Computed values

| Crystal | Symmetry | Theory | Result |
|---|---|---|---|
| LuLiSTe | #166 | DFT (r2SCAN) | unit cell volume (hexagonal axes, Z = 6) 577.4 Å³ |
| YScInAl | #99 | DFT (r2SCAN) | volume of the conventional unit cell 91.19 Å³; number of atoms in the cell 4 |
| Cd2Al3O6 | #217 | DFT (r2SCAN) | unit cell volume 614.7 Å³; number of atoms in the cell 44 |
| pyrochlore-type scandium pyrosilicate | - | rigid-ion Morse (force field) | conventional cell volume (Z = 8) 852.7 Å³; volume per atom 9.690 Å³ |
| ordered Ga0.25Al0.75As | #25 | GFN1-xTB (tight binding) | volume of the conventional unit cell 177.9 Å³; number of atoms in the cell 8 |
| Fe2Co4ZnSi | #166 | DFT-PBEsol | cell volume V (hexagonal axes) 260.0 Å³; number of atoms in the cell 24 |
| Hg4S3Te | R3m | Stillinger-Weber (force field) | volume of the conventional unit cell (hexagonal axes) 646.3 Å³; number of formula units Z 3 |
| LaLiO2 | #166 | DFT-PBEsol | volume of the conventional unit cell (hexagonal axes) 210.0 Å³; number of formula units Z 3 |
| LuBi2ReO8 | #1 | DFT (r2SCAN) | unit cell volume 205.4 Å³; number of atoms in the cell 12 |
| silver(I) orthoborate | #167 | DFT (r2SCAN) | conventional cell volume (hexagonal axes, Z = 12) 1145 Å³; volume per atom 13.63 Å³ |
| ZnY6SiN8 | #6 | DFT-PBEsol | unit-cell volume 247.8 Å³; number of formula units Z 1 |
| VPd2 | Immm | r2SCAN+rVV10+SOC | cell volume (Z = 2) 83.75 Å³; volume per atom 13.96 Å³ |